DFT results

GaRuFe₂ in P4/mmm | r²SCAN | magnetic polarization J: 1.46 T | spin polarisation P(EF): -11 %
Bi3AsTe6 in R3m, electrons | HSE06 with spin–orbit coupling | Seebeck coefficient (1e+19 cm⁻³ doping, 600 K): -78 μV/K | Seebeck coefficient (1e+20 cm⁻³ doping, 600 K): -90 μV/K
rock-salt YbP | optB86b-vdW | magnetization M: 0.00 μB/atom
Au₂AgRhLa₄ in R3̄m | r²SCAN | EFG tensor eigenvalue Vzz for Rh: 5.12 ×10²¹ V/m² | ηQ(Rh): 0.00 | EFG tensor eigenvalue Vzz for Ag: -2.79 ×10²¹ V/m² | ηQ(Ag): 0.00
Al₁₆MnBa₇O₃₂ in P1 | r²SCAN (remark: the magnetic order is undecided) | highest magnetic moment on any atom: 4.09 Bohr magnetons | magnetic polarization J: 0.07 T | energy of the lowest non-ferromagnetic order relative to the ferromagnetic state: 0.0 meV per magnetic atom
ReCuN₂ (202̄1) surface in P6₃/mmc | r²SCAN (remark: may be polar) | E_surf: 2.59 J/m²
CoYCsCl₆ in C2 | r2SCAN+U+rVV10 | EFG tensor eigenvalue Vzz for Cs: -6.56 ×10²¹ V/m² | ηQ(Cs): 0.01 | Cs quadrupolar coupling constant CQ (absolute value): 0.544 MHz | highest NQR transition frequency for Cs: 0.117 MHz | EFG tensor eigenvalue Vzz for Y: 1.36 ×10²¹ V/m² | ηQ(Y): 0.35
Ni2FeO4 in Fd-3m, (111) surface, ending in Ni over Fe and, on the other side, ending in Fe over 3 O | r²SCAN | mean surface excess energy per unit area: 1.84 J/m² | average tensile surface stress (τ11 + τ22)/2: -0.7 N/m
MgZrB₂O₆ in R3̄ | r²SCAN | crystallographic density Dx: 3.93 g/cc | energy above the convex hull of competing phases: 14 meV per atom | E_coh per atom: 6.70 eV per atom
Ru₃YbBa₄O₁₂ in Cm, Ru-99 Moessbauer spectrometry | r²SCAN | mean IS (vs. metallic Ru): -0.11 mm/s
CsDyMo2O8 in P2/c | r²SCAN | NN Mo–O separation: 1.72 Å | NN Dy–O separation: 2.29 Å | NN Cs–O separation: 3.12 Å
wurtzite GeSi in P63mc | HSE06 with spin–orbit coupling | thermopower S (undoped, T = 600 K): -262 μV/K | thermopower S (undoped, T = 900 K): -218 μV/K
BiCa₂SbO₆ in R3, free carriers (electrons) | HSE06 with spin–orbit coupling | Seebeck coefficient (1e+18 cm⁻³ doping, 600 K): -666 μV/K | Seebeck coefficient (1e+19 cm⁻³ doping, 600 K): -468 μV/K | Seebeck coefficient (1e+20 cm⁻³ doping, 600 K): -275 μV/K | Seebeck coefficient (1e+21 cm⁻³ doping, 600 K): -111 μV/K
AlGaAuZr in Pmmm | r²SCAN | number of electrons in occupied 4d states per Zr atom: 3.4 | occupied Zr 4d band centre relative to EF: -2.31 eV | number of electrons in occupied 5d states per Au atom: 9.5 | occupied Au 5d band centre relative to EF: -5.24 eV | number of electrons in occupied 4s states per Ga atom: 1.1 | occupied Ga 4s band centre relative to EF: -6.67 eV
Y3ZrCo8 in R3m | r²SCAN | Y 4d contribution to N(EF) in states per eV per Y atom: 0.36 | Zr 4d contribution to N(EF) in states per eV per Zr atom: 0.58 | Co 3d contribution to N(EF) in states per eV per Co atom: 1.03
IrSiS in P2₁/c | HSE06, on the structure from r2SCAN+rVV10 | HSE06 electronic dielectric constant: 11.90
wurtzite-derived Zn₂PN₃ | r²SCAN | frequency of the most intense Raman mode: 991 cm⁻¹ | area percentage of the strongest Raman peak: 49 | scattering efficiency of the strongest Raman line: 78 ×10⁻⁹ per cm per sr | Raman efficiency (total): 160 ×10⁻⁹ per cm per sr | orientationally averaged clamped-ion permittivity: 5.03
Zn₅Ba₄As₄O₃ in Pmna | r²SCAN | magnetization M: 0.00 μB/atom
TiCd₂O₄ in Fd3̄m | r²SCAN | distance to the convex hull: 49 meV per atom | E_coh per atom: 4.73 eV per atom | crystallographic density Dx: 6.15 g/cc
Nb₂BaNa₂O₇ in Imm2 | r²SCAN | number of electrons in occupied 5p states per Ba atom: 5.9 | centroid of the occupied Ba 5p PDOS (E_VBM = 0): -10.22 eV | number of electrons in occupied 4d states per Nb atom: 2.6 | centroid of the occupied Nb 4d PDOS (E_VBM = 0): -3.50 eV | number of electrons in occupied 2p states per O atom: 5.0 | centroid of the occupied O 2p PDOS (E_VBM = 0): -2.14 eV
In₃NAs₂ in P3m1, ε_biax = +2% in the (101̄0) plane | MS0 | atomic volume: 24.5 Å³/atom
ZnBa₂Ge₂OS₆ in P4̄2₁m, holes in the valence band | r2SCAN with spin–orbit coupling | maximum PF/τ at 300 K: 13 ×10¹⁰ W/(m K² s)
Li2PdIn in F-43m | r²SCAN | real dielectric function ε1(633 nm): -13 | absorptive part ε2 of the complex permittivity for 633 nm light: 3.4
In₄CuMg in I4/mcm, Cd replacing Mg, 1 of 4 replaced | r2SCAN+rVV10 | electronic density of states near the Fermi level (within about 0.4 eV): 0.278 states/eV per atom
Sn₄PtNi₃Ca₂ in P4̄m2 | r²SCAN | resistivity–mean free path product along the worst axis: 29.1 ×10⁻¹⁶ Ω m²
Rh₅CsS₈ in C2/m, ISPIN = 1 | r²SCAN | atomic volume: 19.1 Å³/atom
Ce₂PH₄ in R3̄m | r²SCAN | occupied H 1s band centre relative to EF: -3.47 eV
Yb2Se3 in Fddd | r2SCAN+rVV10 | avg. Bader charge (Yb): 1.75 e | avg. Bader charge (Se): -1.17 e
GaCsH₄ in P4₂/nmc | r2SCAN with spin–orbit coupling | hole-band spin splitting: 0.00 meV | valence-band spin-splitting coefficient α: 0.00 eV Å | magnitude of the conduction-band spin splitting: 0.00 meV | spin-splitting parameter α of the conduction band: 0.00 eV Å
Bi₄O₅Br₂ in P2₁ | r²SCAN | average Bader volume of Bi: 20.6 Å3 | average Bader volume of O: 13.6 Å3 | average Bader volume of Br: 37.4 Å3
YMn2Co in P2/c | r²SCAN | highest magnetic moment on any atom: 3.49 Bohr magnetons | magnetic polarization J: 0.00 T | abs(P(EF)): 0.00 % | energy of the lowest non-ferromagnetic order relative to the ferromagnetic state: -40 meV per magnetic atom
NaK₂H₂F in Cm, ε_biax = +2.4% in the (001) plane | PBEsol | strain energy per atom: 2.873 meV per atom | direction-averaged in-plane stress σip (positive for tension): 1.005 GPa